First-principles data

[r2SCAN meta-GGA] (001) monoclinic KBiO₂ surface in C2/c, O termination above KBi: shift of the outer O atoms toward the vacuum, relative to the slab midplane = -0.09 angstrom